Computed values

Within r²SCAN, TeO3 (space group R-3c) is found to have a cell volume (hexagonal axes) of 276.9 Å³ and a number of atoms in the cell of 24.

Within r²SCAN, MnFe6Ga6 (space group Immm, no. 71) is found to have a cell volume of 356.5 Å³ and a number of atoms in the cell of 26.

Within r²SCAN, spinel Sn2GeN4 is found to have a cell volume (56 atoms) of 673.1 Å³.

GePbCSn (space group P3m1, no. 156) was studied in GGA-PBE, where its cell volume equals 188.5 Å³ and its number of formula units Z equals 2.

Mg2AgCl5 (space group Cmcm, no. 63) was studied in DFT-LDA, where its cell volume equals 698.8 Å³, its number of formula units Z equals 4 and its volume per atom equals 21.84 Å³.

Within r²SCAN, Ti3Ni2Zn3 (space group P-62m) is found to have a cell volume (Z = 1) of 114.1 Å³ and a volume per atom of 14.26 Å³.

Ti2NbPt3 (space group Imma) was studied in PET-OMat-S (machine-learned potential), where its cell volume (Z = 4) equals 380.3 Å³.

Within HSE, Mg3Al3N5 (space group R3m, no. 160) is found to have a cell volume (hexagonal axes, Z = 3) of 360.4 Å³.

MoPd2Ir (space group Cmcm) was studied in DFT-LDA, where its cell volume (16 atoms) equals 226.5 Å³.

BaH(OH) (space group Pnma, no. 62) was studied in r²SCAN, where its cell volume equals 224.0 Å³, its number of atoms in the cell equals 16 and its volume per atom equals 14.00 Å³.

Within r²SCAN, K2Mn3Te4 (space group C222, no. 21) is found to have a cell volume (Z = 2) of 580.9 Å³.

Within r²SCAN, LaFe3IrSb12 (space group R-3) is found to have a cell volume (hexagonal axes, 51 atoms) of 1162 Å³.

Within HSE, RbCu3SSe (space group P3m1, no. 156) is found to have a cell volume (Z = 1) of 166.7 Å³.

strontium aluminum niobate (Sr2AlNbO6) (space group P4/mmm, no. 123) was studied in r²SCAN, where its cell volume (10 atoms) equals 120.5 Å³.

RbCu3Br2Cl2 (space group C2) was studied in r²SCAN, where its cell volume (Z = 2) equals 431.4 Å³.

C15 LaPt2 (space group Fd-3m) was studied in GGA-PBE, where its cell volume equals 486.2 Å³ and its number of atoms in the cell equals 24.

V5GeB2 (space group I4/mcm) was studied in r²SCAN, where its cell volume equals 362.2 Å³ and its number of atoms in the cell equals 32.

Ti2IrRh5 (space group I4/mmm, no. 139) was studied in r²SCAN, where its cell volume (16 atoms) equals 224.8 Å³ and its volume per atom equals 14.05 Å³.

Within GGA-PBEsol, In (space group I4/mmm) is found to have a cell volume (2 atoms) of 51.06 Å³ and a volume per atom of 25.53 Å³.

Within GGA-PBE, Nb4TiN5 (space group I4/mmm) is found to have a cell volume (Z = 2) of 211.8 Å³.

Within MACE-MPA-0 (machine-learned potential), BaTaIrO6 (space group P312, no. 149) is found to have a cell volume (Z = 1) of 145.3 Å³.

Within HSE, KMn2F7 (space group Cmmm, no. 65) is found to have a cell volume (20 atoms) of 288.7 Å³.

bcc tantalum metal was studied in TPSS, where its cell volume equals 35.92 Å³, its number of atoms in the cell equals 2 and its volume per atom equals 17.96 Å³.

Al2TaNbO8 (space group Immm) was studied in r²SCAN-L, where its cell volume equals 248.5 Å³ and its number of formula units Z equals 2.

L12 FeNi3 (space group Pm-3m, no. 221) was studied in r²SCAN, where its cell volume equals 43.40 Å³ and its number of formula units Z equals 1.

Within r²SCAN, HfSn3 (space group P2/m, no. 10) is found to have a cell volume (Z = 2) of 211.9 Å³.

Within MACE-MPA-0 (machine-learned potential), Sc4Ir2Si (space group R-3m, no. 166) is found to have a cell volume (hexagonal axes, 21 atoms) of 395.5 Å³.

Within r²SCAN, Li2TlAgCl6 (space group R3, no. 146) is found to have a cell volume (hexagonal axes) of 669.9 Å³ and a number of formula units Z of 3.

Within PET-OMAD-S (machine-learned potential), CuAu-ordered Ga2PAs is found to have a cell volume (4 atoms) of 85.47 Å³ and a volume per atom of 21.37 Å³.

Within r²SCAN+U, Ca4CrV3O12 (space group I41/a, no. 88) is found to have a cell volume of 1994 Å³, a number of formula units Z of 8 and a volume per atom of 12.46 Å³.

Within PET-OMat-S (machine-learned potential), Ti3InN (space group Pm-3m, no. 221) is found to have a cell volume (5 atoms) of 74.31 Å³.

TiMoRe (space group Cmcm) was studied in r²SCAN, where its cell volume equals 183.1 Å³, its number of formula units Z equals 4 and its volume per atom equals 15.26 Å³.